Ba8Sr7CaTi16O48 (I4mm) by r2SCANh → calculated VBM–CBM gap 3.12 eV
L10 PtCd by r2SCAN → L* (CIELAB colour) 80, CIELAB a* (+ red, − green) 1, CIELAB b* 6, chroma (C*_ab) 6
CaAgBi (P63mc), (10-10) surface, ending in half a plane of Ca over AgBi by r2SCAN+rVV10 → mean in-plane tensile surface stress -0.7 N/m
orthorhombic Sn(CH₃)₂(SCN)₂ (No. 59) by r2SCAN+rVV10 → n(Sn 5s) per atom summed over filled states 1.0, occupied Sn 5s band center relative to the valence band maximum -6.94 eV, n(Sn 5p) per atom summed over filled states 1.5, occupied Sn 5p band center relative to the valence band maximum -4.30 eV, n(C 2p) per atom summed over filled states 2.8, occupied C 2p band center relative to the valence band maximum -3.92 eV